compound; space group; functional; remark; result
VO(PO4); P4/n; r2SCAN+rVV10; -; cell volume (14 atoms) 153.0 Å³
CaPdMnGe2 (calcium palladium manganese germanide); I-4m2, no. 119; DFT (PBEsol); -; "unit cell volume 178.6 Å³; number of formula units Z 2; volume per atom 17.86 Å³"
MnAuO2; C2/m; DFT (PBEsol); -; "unit cell volume (8 atoms) 97.04 Å³; volume per atom 12.13 Å³"
Fe; Fm-3m, no. 225; EAM (force field); -; unit cell volume (4 atoms) 47.77 Å³
cubic perovskite CaRbBr3; -; r2SCAN+rVV10; -; "cell volume V 178.4 Å³; number of formula units Z 1"
Be3Sb2P4; P21/m; r2SCAN+rVV10; -; "conventional cell volume (Z = 8) 1398 Å³; volume per atom 19.41 Å³"
MnSeS; Pmn2_1, no. 31; r2SCAN meta-GGA; -; "cell volume (6 atoms) 123.2 Å³; volume per atom 20.54 Å³"
GeSi4C7; P-6, no. 174; GFN1-xTB (tight binding); doubtful: it relaxed to a cell whose proportions differ from the given one's by over 8%; unit cell volume (12 atoms) 180.7 Å³
LaPrZn6Si4 (lanthanum praseodymium zinc silicide); P6/mmm, no. 191; DFT (PBEsol); -; "unit cell volume 207.2 Å³; number of formula units Z 1"
CsRb3Se2 (cesium rubidium selenide); P-4m2, no. 115; PBEsol+D3(BJ); -; "unit cell volume 245.3 Å³; number of formula units Z 1"
Rb2Li4PSb; Pmm2; PBEsol+D4; -; unit-cell volume (8 atoms) 202.0 Å³
C2Cl4N3P; Cmcm, no. 63; HSE06+D3; -; "unit cell volume 823.3 Å³; number of formula units Z 4"
ordered InP0.25As0.75; Pmm2, no. 25; PET-OMAD-S (machine-learned potential); -; "unit cell volume 220.1 Å³; number of atoms in the cell 8"
Pb2BiTaO6 (lead bismuth tantalum oxide); I4/m, no. 87; MACE-MPA-0 (machine-learned potential); -; unit cell volume (20 atoms) 308.3 Å³
In2SbBi; P4mm, no. 99; PBE+D3(BJ); -; "volume of the conventional unit cell 341.5 Å³; number of atoms in the cell 12; volume per atom 28.46 Å³"
Ta2W3N5; Amm2; DFT (PBEsol); -; "volume of the conventional unit cell 206.3 Å³; number of atoms in the cell 20; volume per atom 10.31 Å³"
NbVMo2; F-43m; PET-OMAD-S (machine-learned potential); -; unit cell volume (16 atoms) 243.3 Å³
BaIn2Te4 (barium indium telluride); Cccm, no. 66; r2SCAN+rVV10; -; volume of the conventional unit cell (28 atoms) 1061 Å³
Ba4Ag3AuSb4 (barium silver gold antimonide); C2, no. 5; r2SCAN meta-GGA; -; unit-cell volume (24 atoms) 765.6 Å³
Ba6Te2S3Se; C2, no. 5; DFT-LDA; -; "unit-cell volume 832.8 Å³; number of formula units Z 2; volume per atom 34.70 Å³"
NaIn2I3 (sodium indium iodide); Immm, no. 71; LAK; -; "unit-cell volume 509.3 Å³; number of atoms in the cell 12"
FePt3; I4/mmm; DFT-LDA; -; unit cell volume (8 atoms) 111.9 Å³
La4AsPTe2; Pmm2, no. 25; HSE06 hybrid DFT; -; "conventional cell volume (Z = 1) 248.8 Å³; volume per atom 31.10 Å³"
CaC2; I4/mmm; PET-MAD-S 1.6 (machine-learned potential); -; "unit cell volume (6 atoms) 97.34 Å³; volume per atom 16.22 Å³"